First-principles data

alpha-Ti / PBEsol / volume of the conventional unit cell: 33.26 Å³ / number of atoms in the cell: 2
cubic Fe [Fm-3m] / PET-OMat-S (machine-learned potential) / cell volume V (4 atoms): 41.31 Å³
LuSnSbO6 [P21/c] / HSE06 / unit-cell volume: 442.8 Å³ / number of atoms in the cell: 36
hexagonal Sr<sub>2</sub>NiAgAs<sub>2</sub> [P-6m2] / r2SCAN / volume of the unit cell: 140.3 Å³ / number of formula units Z: 1
NaCl-type KI / AM05 / conventional cell volume: 364.9 Å³ / number of atoms in the cell: 8 / volume per atom: 45.61 Å³
LaVI5O16 [P21/c] / PBE / conventional cell volume: 1491 Å³ / number of atoms in the cell: 92 / volume per atom: 16.21 Å³
tetragonal Zr<sub>3</sub>Se<sub>2</sub> [I4/mmm] / r2SCAN / unit cell volume: 223.7 Å³ / number of formula units Z: 2
orthorhombic V<sub>3</sub>Pd<sub>6</sub>Cu<sub>2</sub>Ag [Cmmm] / BEEF-vdW / unit cell volume (24 atoms): 355.0 Å³
monoclinic TiSi<sub>3</sub>O<sub>8</sub> [C2/m] / PBEsol / volume of the unit cell (24 atoms): 202.9 Å³
hexagonal Ca<sub>5</sub>As<sub>3</sub> [P6<sub>3</sub>/mcm] / r2SCAN / volume of the unit cell (Z = 2): 422.4 Å³
Ru7Ni3 [C2/m] / SevenNet-l3i5 (machine-learned potential) / volume of the conventional unit cell (20 atoms): 262.1 Å³
cubic Cs<sub>2</sub>LiFeCl<sub>6</sub> [Fm-3m] / PET-OMat-S (machine-learned potential) (remark: not the ground state) / unit cell volume: 1090 Å³ / number of formula units Z: 4
LiMgPdSn-type VFeCoAl / r2SCAN / unit cell volume: 188.3 Å³ / number of formula units Z: 4
tetragonal ZrNi<sub>2</sub>Si<sub>2</sub> [I4/mmm] / PBE / unit cell volume (10 atoms): 138.4 Å³
MgTa2S6 [Imm2] / r2SCAN / conventional cell volume (18 atoms): 390.7 Å³ / volume per atom: 21.71 Å³
orthorhombic Hf<sub>3</sub>V<sub>3</sub>Ag<sub>4</sub> [Amm2] / PBEsol / unit cell volume (Z = 2): 337.4 Å³
Ge2InSb3Se8 [C222] / MACE-MPA-0 (machine-learned potential) / unit cell volume (28 atoms): 736.0 Å³
BeHgZn₂S₄ [I4̄2m] / PBEsol / unit cell volume (Z = 2): 303.8 Å³
trigonal Ca<sub>3</sub>Fe<sub>2</sub>PbO<sub>9</sub> [P-3m1] / PET-OMat-S (machine-learned potential) / cell volume V (Z = 1): 191.9 Å³
hexagonal Th<sub>6</sub>IrSn<sub>2</sub> [P-62m] / r2SCAN / volume of the conventional unit cell (9 atoms): 264.4 Å³
monoclinic caesium hydrogen sulphate / PBE+D3(BJ) / volume of the unit cell: 444.9 Å³ / number of atoms in the cell: 28 / volume per atom: 15.89 Å³
monoclinic TlY<sub>2</sub>Cl<sub>7</sub> [P2<sub>1</sub>/c] / r²SCAN+rVV10 / unit cell volume (40 atoms): 1074 Å³
trigonal NaPuSnBr<sub>6</sub> [P-31c] / r²SCAN+rVV10 / unit cell volume: 592.7 Å³ / number of atoms in the cell: 18 / volume per atom: 32.93 Å³
monoclinic MnFe<sub>3</sub> [P2/m] / MEAM (force field) / unit cell volume (Z = 1): 47.42 Å³